Simulation summary

formula & space group & system & method & remark & result \\
\hline
WAlSi & I4mm, No. 107 & - & r2SCAN & - & calculated band-gap energy (incl. SOC) 0.00 eV \\
YbIn2O(BO3)2 & C2 & - & r2SCAN & - & Yb-site μ_spin magnitude (incl. SOC) 0.29 Bohr magnetons; total spin magnetic moment with spin-orbit coupling 0.28 μB per formula unit \\
Sc₂Co₃Zn & R-3m, No. 166 & - & r2SCAN & - & CIE L* 79; CIELAB red-green coordinate a* 1; CIE b* 1; chroma (C*ab) 1 \\
Mg₂ZnO₃ & Immm, No. 71 & temperature: 300 & r2SCAN & - & phonon thermal conductivity along the c axis at room temperature from r2SCAN Boltzmann transport calculations 16.36 W/m-K \\
Bi₃SbS₃Te₃ & Pm, No. 6 & -2.4% [010] uniaxial strain & rVV10 & - & total energy per atom referenced to zero strain 3.439 meV atom⁻¹; applied uniaxial stress (σ > 0 for tension) -1.495 GPa \\
CI₃F & Pnma, No. 62 & P = 6 GPa & LDA & - & calculated Eg 1.58 eV \\
BaAu₂Sb₂ & P2₁/m, No. 11 & - & HSE06 & - & calculated Eg 0.00 eV \\
LiNiOF₂ & P2₁/c, No. 14 & - & r2SCAN+U & - & mean atomic volume 9.6 A^3/atom \\
LiY4Se5 & I4/m & - & r2SCAN & - & visible transmittance T_vis at a film thickness of 10 nm 86 %; width of the energy range where the principal components of Re ε differ in sign 0.00 eV; average interband dielectric loss factor ε″ over the 800–2500 nm band 12 \\
B₆Sb₅P & P31m, No. 157 & +1.5% shear, axes [11-20] and [0001] & r2SCAN & - & lowest optical phonon frequency at Γ (imaginary shown as negative) 103.5 1/cm \\
NdTeCl & P4/nmm, No. 129 & conduction-band electrons & r2SCAN+SOC & The undoped crystal's own electrons and holes change the coefficient by 10 μV/K or more up to 10¹⁸ per cm³ at 600 K and up to 10¹⁹ at 900 K, and the second set's often at heavier doping and lower temperature too. Those values hang on the gap, and on giving electrons and holes the same relaxation time. r2SCAN usually makes a gap too narrow. In the DFT code and without spin-orbit coupling, HSE06 gives these bands a gap of 1.00 eV & Seebeck coefficient at 900 K and a carrier concentration of 1e+18 cm⁻³ -101 uV/K; Seebeck coefficient at 900 K and a carrier concentration of 1e+19 cm⁻³ -274 uV/K; Seebeck coefficient at 900 K and a carrier concentration of 1e+20 cm⁻³ -146 uV/K \\
Sc₅Ga₂O₂ & Imma, No. 74 & - & r2SCAN & - & heat of formation -1.73 eV/atom \\